DFT results

compound & space group & method & result \\
\hline
KPtUS3 (potassium platinum uranium sulfide) & Cmcm & r2SCAN & N(E_F) including spin-orbit coupling 0.42 per eV per atom \\
Ca2Co2RhIr2B4 & Fmmm & r2SCAN & N(E_F) including spin-orbit coupling 0.41 per eV per atom; E_coh (SOC) 5.64 eV/atom \\
ScMgCu4Sn2 & P4/mmm & r2SCAN & N(E_F) including spin-orbit coupling 0.25 per eV per atom \\
Sr2Pd4AuGa3 intermetallic & P-4m2 & r2SCAN & N(E_F) including spin-orbit coupling 0.47 per eV per atom \\
Sr2MnCrCmO7 & I4mm & r²SCAN+U & N(E_F) including spin-orbit coupling 0.17 per eV per atom \\
Zr5PdBi3 intermetallic & P63/mcm & r2SCAN & N(E_F) including spin-orbit coupling 0.63 per eV per atom \\
UPuNiPt & F-43m & r2SCAN & N(E_F) including spin-orbit coupling 1.41 per eV per atom \\
K3Ag2PbCl9 & P-3m1 & r²SCAN+rVV10 & N(E_F) including spin-orbit coupling 0.33 per eV per atom \\
HgCdF2 & R-3m & r²SCAN+rVV10 & N(E_F) including spin-orbit coupling 0.09 per eV per atom \\
Ca2Ir3Ge5 & Ibam & r2SCAN & N(E_F) including spin-orbit coupling 0.35 per eV per atom \\
Rh8Ir intermetallic & I4/mmm & r2SCAN & N(E_F) including spin-orbit coupling 1.09 per eV per atom; E_coh (SOC) 5.40 eV/atom \\
ScHf3 intermetallic & Imm2 & r2SCAN & N(E_F) including spin-orbit coupling 0.64 per eV per atom; E_coh (SOC) 5.52 eV/atom \\